Computed values

Crystal	Symmetry	Theory	Cell volume V [Å³]	Number of formula units Z
Ca<sub>4</sub>SiGeO<sub>8</sub>	Cmmm, No. 65	HSE06	311.2	2